crystal	space group	method	result
Ir5Bi	P-3	DFT (r2SCAN)	conventional cell volume (72 atoms) 1314 Å³
LaAuGa3	I4mm	DFT (r2SCAN)	conventional cell volume 205.4 Å³; number of atoms in the cell 10; volume per atom 20.54 Å³
MoTlOCl4	C2	rev-vdW-DF2	conventional cell volume (14 atoms) 331.7 Å³; volume per atom 23.69 Å³
YAgSi	P-6m2	DFT (r2SCAN)	conventional cell volume (Z = 1) 61.80 Å³; volume per atom 20.60 Å³
Ba2HgSbO6	Fm-3m	DFT (r2SCAN)	conventional cell volume (Z = 4) 596.0 Å³
PdTcI6	C2/m	r2SCAN+rVV10	conventional cell volume (16 atoms) 546.7 Å³
Hg2Mn3Se4Te	Imm2	MACE-MPA-0 (machine-learned potential)	conventional cell volume 588.4 Å³; number of atoms in the cell 20
barium oxide	P63/mmc	DFT-PBEsol	conventional cell volume 96.44 Å³; number of atoms in the cell 4
SrRuIrSi2	I-4m2	DFT (r2SCAN)	conventional cell volume (10 atoms) 180.7 Å³
cobalt	Fm-3m	DFT-PBEsol	conventional cell volume 41.60 Å³; number of atoms in the cell 4; volume per atom 10.40 Å³
NaGaSTe	Cc	DFT-PBEsol	conventional cell volume (16 atoms) 435.1 Å³
vacancy-ordered double perovskite Rb2PtCl6	Fm-3m	MACE-MPA-0 (machine-learned potential)	conventional cell volume (Z = 4) 1113 Å³